Simulation summary

the study of a defect (r2SCAN, against HSE06's band edges) run on chalcopyrite CuAlTe2, Hg substituting for Al (HgAl) finished: E_form (mid-gap Fermi level, growth conditions favoring the defect) = -0.30 eV
r2SCAN+rVV10 and r2SCAN run on Ag1 Au1 Ba1 Se4 Sn1 (#5) finished: average electronic permittivity ε_el = 7.37
HSE06 run on diamond cubic Si (Fd-3m), Au on Si's site next to interstitial Cr finished: binding energy for (Au_Si–Cr_i) (q = +1) formed from Au_Si (q = 0) + Cr_i (q = +1) (positive if bound) = 0.96 eV, binding energy for (Au_Si–Cr_i) (q = 0) formed from Au_Si (q = -1) + Cr_i (q = +1) (positive if bound) = 1.40 eV, binding energy for (Au_Si–Cr_i) (q = -1) formed from Au_Si (q = -1) + Cr_i (q = 0) (positive if bound) = 1.52 eV
r2SCAN run on ZnBeSe2 (Pmc21) finished: bulk modulus K = 72 GPa